Compound & Space group & Case & Theory & Remark & Result \\
\hline
ZrFe2B2 & I4/mmm & - & r2SCAN meta-GGA & - & density of states at the Fermi level 0.29 per eV per atom \\
Bi3TaO7 & C2221 & - & r2SCAN meta-GGA & - & max. electronic part of the linear EO coefficient r 0.13 pm/V \\
ordered Ba0.5Sr0.5AuAs & P-3m1 & 1:1 superlattice & MACE-MPA-0 (machine-learned potential) & - & formation energy -0.93 eV per atom \\
Mn2CrGa & Fm-3m & - & r2SCAN meta-GGA & metallic, and in good metals electrons carry most of the heat & B/G ratio 1.85; longitudinal sound velocity vL 4.92 km/s; shear wave velocity 2.76 km/s; Debye-averaged speed of sound 3.07 km/s; Debye characteristic temperature 375 K; κL,min 0.98 W m⁻¹ K⁻¹ \\
ordered Ba3SiI1.5Br0.5 & C2/m & - & r2SCAN+rVV10 & - & average Bader charge of Ba 1.28 e; average Bader charge of Si -2.11 e; average Bader charge of I -0.86 e; average Bader charge of Br -0.87 e \\
monoclinic BiVO4(010)/cubic SrO(100) & - & - & r2SCAN+rVV10 & - & ideal work of separation 0.935 J/m^2; minimum interfacial distance 2.37 angstrom; interface dipole potential 3.12 eV \\
TbPS & Pnma & - & r2SCAN meta-GGA & - & formation energy -1.83 eV per atom \\
pyrite-type CdS2 & Pa-3 & - & r2SCAN meta-GGA & - & highest polar LO phonon frequency 240 cm⁻¹ \\
La3Bi2Te & Immm & (103) surface & r2SCAN meta-GGA & - & surface formation energy 0.50 J/m^2 \\
BaZnIn2Ge & Imm2 & - & r2SCAN meta-GGA & - & theoretical band gap 0.00 eV \\
MnHfO4 & P2/c & - & r2SCAN+U and HSE06 & - & position of the strongest infrared absorption band 429 cm⁻¹; absolute infrared intensity of the most intense band 1661 km/mol; total integrated IR intensity 7099 km/mol; highest polar LO phonon frequency 778 cm⁻¹ \\
BaSrCaWO6 & P-1 & - & r2SCAN meta-GGA & - & density of states effective mass for electrons 1.7 mₑ; conduction-band effective DOS at 300 K 5.6e+19 per cm³; energy distance from the lowest conduction band to the next 0.03 eV; hole effective mass mh* 7.6 mₑ; valence band DOS mass 16 mₑ; effective density of states in the valence band at 300 K 1.6e+21 per cm³ \\
Sn3As4 & P-43m & 600 K & r2SCAN+rVV10 & - & lattice thermal conductivity 4.4 W m⁻¹ K⁻¹; isotopically pure lattice thermal conductivity 4.5 W m⁻¹ K⁻¹; lattice thermal conductivity of a polycrystal with 100 nm grains 3.0 W m⁻¹ K⁻¹; phononic thermal diffusivity 3.0 mm²/s; isochoric volumetric heat capacity 1.49 MJ/(m³ K); mode-heat-capacity-weighted average anharmonic linewidth as a percentage of frequency 1.2 \\
Zr6As2O & C2/m & - & r2SCAN meta-GGA & metallic, and in good metals electrons carry most of the heat & B/G ratio 2.10; longitudinal sound velocity vL 5.70 km/s; shear wave velocity 3.08 km/s; Debye-averaged speed of sound 3.43 km/s; Debye characteristic temperature 386 K; κL,min 0.94 W m⁻¹ K⁻¹ \\
Mn(PF6)2 & P-1 & - & r2SCAN+U+rVV10 and HSE06 & - & high-frequency dielectric constant 1.98; ionic dielectric constant 2.50; refractive index n 1.41; birefringence magnitude 0.010; below-gap reflectance 0.028; clamped-ion polarisability 10.0 Å³ per formula unit \\
Cs4K2CuSi2O8 & P42/mnm & - & r2SCAN meta-GGA & - & dω/dP of the highest-frequency phonon 7.9 cm-1/GPa; mode gamma of the highest-energy phonon 0.34; minimum phonon Gruneisen parameter with a low-frequency cutoff of 50 cm-1 -0.7; bulk modulus of elasticity 41 GPa \\
Ti2VPt & P42/mmc & - & r2SCAN + spin-orbit coupling & - & orbital moment of V for c-axis magnetisation -0.031 Bohr magnetons; orbital magnetic moment of vanadium with spins along the a axis -0.015 Bohr magnetons \\
CdIn2GeN4 & I-42m & free holes & HSE06 + spin-orbit coupling & - & Seebeck coefficient (1e+18 cm⁻³ doping, 300 K) 581 μV K⁻¹; Seebeck coefficient (1e+19 cm⁻³ doping, 300 K) 390 μV K⁻¹; Seebeck coefficient (1e+20 cm⁻³ doping, 300 K) 239 μV K⁻¹; Seebeck coefficient (1e+21 cm⁻³ doping, 300 K) 130 μV K⁻¹ \\
YbBO3 & R-3c & 600 K & r2SCAN meta-GGA & - & frequency at which the normalised accumulated lattice thermal conductivity reaches 50% 59 cm⁻¹; frequency at which the normalised accumulated lattice thermal conductivity reaches 90% 168 cm⁻¹ \\
ordered Sr0.75Ca0.25S & Cmmm & - & r2SCAN+rVV10 & - & second-order elastic constant C44 29.0 GPa; second-order elastic constant C55 54.8 GPa; second-order elastic constant C66 29.2 GPa \\
Ca2GeSiN4 & I-42m & (110) surface & r2SCAN meta-GGA & - & VBM depth below vacuum 1.75 eV \\
Ba2AuZnSn2 & P-6m2 & - & r2SCAN meta-GGA & - & bare Drude plasma energy 3.02 eV; minimum principal-axis bare plasma energy ħω_p,min 0.43 eV; energy of the lowest plasmon mode 10.06 eV; −ε1/ε2 at 633 nm 0.18; solar energy absorption of an opaque layer 53 %; luminous transmittance of a 10 nm thick film 42 % \\
Zr3Ni5 & Cmcm & - & r2SCAN meta-GGA & - & Ni–Ni nearest-neighbor distance 2.36 angstrom; Zr–Ni nearest-neighbor distance 2.53 angstrom \\
cubic PbTe(100)/cubic SrO(100) & - & - & r2SCAN+rVV10 & - & ideal work of separation 0.500 J/m^2; minimum interfacial distance 2.26 angstrom; interface dipole potential 1.09 eV \\